Computed values

Within r²SCAN with HSE06 band edges, Ta on CdSe(0001) (remark: this method failed a lab check: a barrier's change between two contacts on one III–V crystal; this method failed a lab check: a barrier's change between two nitrides or other such compounds on Si or Ge) is found to have an electron barrier of -0.459 eV and a hole barrier of 1.87 eV.
Electrons in Sr5Bi3F [No. 140] was studied in HSE06 + spin-orbit coupling, where its Seebeck coefficient at 600 K (doping 1e+18 per cm³) equals -15 μV/K, its Seebeck coefficient at 600 K (doping 1e+19 per cm³) equals -117 μV/K and its Seebeck coefficient at 600 K (doping 1e+20 per cm³) equals -115 μV/K.
Within r²SCAN, ZrNbGe [No. 139] is found to have a formation energy of -0.78 eV/atom.
Within r²SCAN+rVV10, C24H16HgMn2N4S6Sb2 [No. 2] is found to have an energy above hull of 160 meV/atom, a cohesive energy of 5.06 eV/atom, a density of 2.67 g/cm³ and a formation energy with spin-orbit coupling of -0.095 eV/atom.
Within GGA-PBEsol, orthorhombic NiGe is found to have a shear modulus of 69 GPa and a Young's modulus of 180 GPa.
Zn2PtO4 [No. 95] was studied in r²SCAN, where its energy above hull equals 0.0 meV/atom, its cohesive energy equals 4.09 eV/atom, its density equals 8.31 g/cm³ and its formation energy with spin-orbit coupling equals -1.245 eV/atom.
Within r²SCAN+rVV10, Cs4FeSe4 [No. 137] is found to have an energy above hull of 77 meV/atom, a cohesive energy of 3.19 eV/atom and a density of 4.23 g/cm³.
Within r²SCAN, Ni2Ta9Se6 [No. 189] is found to have a states at the Fermi level of 0.38 per eV per atom.
PdSeO3 [Pnma] (at 300 K) was studied in r²SCAN, where its lattice thermal conductivity within one 100 nm grain (a) equals 3.5 W/(m K), its lattice thermal conductivity within one 100 nm grain (b) equals 7.8 W/(m K) and its lattice thermal conductivity within one 100 nm grain (c) equals 2.1 W/(m K).
cubic Fe(111)/hexagonal YSi2(11-20) was studied in r²SCAN+rVV10, where its work of separation equals 3.70 J/m², its shortest distance across equals 2.31 Å and its contact potential equals 0.08 eV.
amorphous C72Si28 at 2.176 g/cm³ was studied in r²SCAN+rVV10 (remark: a learned potential made the glass), where its Cahill-Pohl minimum thermal conductivity at 300 K equals 1.5 W/(m K), its Cahill-Pohl minimum thermal conductivity at high temperature equals 2.1 W/(m K), its longitudinal speed of sound equals 9.53 km/s and its transverse speed of sound equals 5.60 km/s.
Within r²SCAN, Sc2NiSn6 [Cmmm] is found to have a volume of 22.4 Å³/atom.
CaMnCl6 [No. 5] was studied in r²SCAN+U+rVV10, where its mean electron effective mass equals 1.90 m_e.
Mg3RuIr2Sn3 [P-62m] was studied in r²SCAN, where its electrons per atom (filled shells, Ru 4d) equals 7.7, its band centre from the Fermi level (filled shells, Ru 4d) equals -2.23 eV, its electrons per atom (filled shells, Ir 5d) equals 8.5, its band centre from the Fermi level (filled shells, Ir 5d) equals -2.34 eV, its electrons per atom (filled shells, Sn 5s) equals 1.5 and its band centre from the Fermi level (filled shells, Sn 5s) equals -8.00 eV.
Ru2ZrSi [No. 225] was studied in HSE, where its theoretical least direct gap equals 1.01 eV and its theoretical band gap with spin-orbit coupling equals 0.90 eV.
Sr2MnTiO5 [No. 46] was studied in r²SCAN+U, where its shear modulus equals 60 GPa and its Young's modulus equals 155 GPa.
La6NiGe2S14 [No. 143] (evaluated at temperature T = 300 K) was studied in r²SCAN, where its frequency below which heat is carried in 100 nm grains (50%) equals 40 cm-1 and its frequency below which heat is carried in 100 nm grains (90%) equals 80 cm-1.
C15H8BrNS2 [No. 2] was studied in r²SCAN+rVV10, where its mean Bader basin volume (C) equals 10.4 Å³, its mean Bader basin volume (H) equals 7.0 Å³, its mean Bader basin volume (N) equals 17.2 Å³, its mean Bader basin volume (S) equals 24.4 Å³ and its mean Bader basin volume (Br) equals 35.7 Å³.
Within HSE, ScAl2Ga2N5 [No. 5] is found to have a theoretical band gap of 4.25 eV.
Within r²SCAN+rVV10, AuPClF3 [No. 62] is found to have a mean electron effective mass of 0.90 m_e.
Within r²SCAN+rVV10, Ta2Te3 [No. 12] is found to have an interband ε2 (0.5 eV) of 11, an interband ε2 (0.75 eV) of 12, an interband ε2 (1 eV) of 11, an interband ε2 (1.25 eV) of 15, an interband ε2 (1.5 eV) of 13 and an interband ε2 (2 eV) of 13.
Within r²SCAN, from the Fermi surface, BaNi3Ge2 [P63/mmc] is found to have a mean plasma frequency of 4.46 eV.
Ba2IrNbO6 [No. 225] was studied in r²SCAN, where its highest phonon frequency equals 772 cm-1, its mean phonon frequency equals 320 cm-1, its Debye temperature of the mean phonon frequency equals 613 K, its widest phonon gap equals 99 cm-1, its zero point energy equals 59.5 meV/atom and its isochoric specific heat at 298 K equals 0.304 J/(g K).
Within r²SCAN+U+rVV10, CsRb2MnBr5 [I4/mcm] is found to have a formation energy of -1.79 eV/atom.
Within r²SCAN, Li4ZnSe3 [Cc] is found to have a mean Bader basin volume (Li) of 3.8 Å³, a mean Bader basin volume (Zn) of 15.6 Å³ and a mean Bader basin volume (Se) of 42.7 Å³.
Within r²SCAN, Bi3Zn2Ta3O14 [No. 166] is found to have a quadrupole coupling size (Ta) of 1273 MHz and a highest NQR line (Ta) of 256 MHz.
Within r²SCAN+U, PbVWO6 [No. 5] is found to have a Curie temperature of 9.6 K, a mean field temperature of 15 K, a Curie Weiss temperature of 15 K, a magnon bandwidth of 12 meV, a spin wave stiffness of 19 meV Å² and an exchange stiffness of 0.06 pJ/m.
Within r²SCAN, LiBeF3 [No. 15] is found to have an energy above hull of 0.0 meV/atom, a cohesive energy of 4.99 eV/atom and a density of 2.67 g/cm³.
Within r²SCAN, Ag2VO2(AsO4) [No. 2] is found to have a vibrational free energy (50 K) of 64 meV/atom, a vibrational free energy (100 K) of 61 meV/atom, a vibrational free energy (200 K) of 46 meV/atom, a vibrational free energy (298 K) of 23 meV/atom, a vibrational free energy (600 K) of -81 meV/atom and a vibrational free energy (1000 K) of -275 meV/atom.
Hg3ZnSTe3 [No. 38] was studied in r²SCAN+SOC, where its formation energy equals -0.28 eV/atom.
Within r²SCAN, CaInGa3 [Pmn21] is found to have a states at the Fermi level per eV per atom of its element (Ca 3d) of 0.12, a states at the Fermi level per eV per atom of its element (In 5s) of 0.018, a states at the Fermi level per eV per atom of its element (In 5p) of 0.17, a states at the Fermi level per eV per atom of its element (Ga 4s) of 0.047 and a states at the Fermi level per eV per atom of its element (Ga 4p) of 0.16.
Sr2Rh3As2 [No. 12] was studied in r²SCAN, where its elastic constant (C44) equals 25.9 GPa, its elastic constant (C55) equals 28.1 GPa, its elastic constant (C66) equals 17.7 GPa, its elastic constant (C15) equals -12.2 GPa, its elastic constant (C25) equals -0.4 GPa and its elastic constant (C35) equals 17.3 GPa.